formula & space group & functional & remark & result \\
\hline
VSi$_{2}$/Si(110), with As segregated at the interface & - & r²SCAN with HSE06 band edges & this method failed its lab check & n-type barrier height 0.48 eV; p-type barrier height 0.64 eV \\
tetragonal SrGdCrO$_{4}$ & I4mm & r²SCAN+U & - & computed E$_{g}$^dir 2.92 eV \\
tetragonal MnRu$_{4}$Al$_{3}$ & P4/mmm & r2SCAN & - & ΔH$_{f}$ -0.61 eV per atom \\
MgRhIrIn & F-43m & r2SCAN & - & average QTAIM charge of Mg 1.62 e; average QTAIM charge of Rh -0.86 e; average QTAIM charge of Ir -1.44 e; average QTAIM charge of In 0.68 e \\
monoclinic Y$_{6}$SiS$_{5}$ & C2/m & optPBE-vdW & - & DOS within ~0.4 eV of E$_{F}$ 0.387 states/eV per atom \\
chalcopyrite MgSiAs2 & I-42d & r²SCAN+rVV10 & - & net magnetization 0.00 μ_B/atom \\
Sr2Se3 & C2/c & r²SCAN+rVV10 & - & electric field gradient (EFG) V$_{zz}$ at strontium nuclei -4.77 ×10²¹ V/m²; quadrupole asymmetry parameter for strontium 0.81; size of the Sr NMR quadrupolar coupling C$_{Q}$ 35.1 MHz; maximum strontium nuclear quadrupole resonance (NQR) frequency 5.53 MHz \\
rhombohedral BiMg$_{2}$InO$_{6}$ & R3 & r2SCAN & - & spontaneous polarization 78.4 μC/cm²; upper bound on the polarization switching barrier 124 meV/atom; upper bound on the polar well depth 64.0 meV/atom; upper bound on the theoretical polarization switching field 79.3 MV/cm; total-energy difference E(nonpolar reference) − E(polar) 64.0 meV/atom \\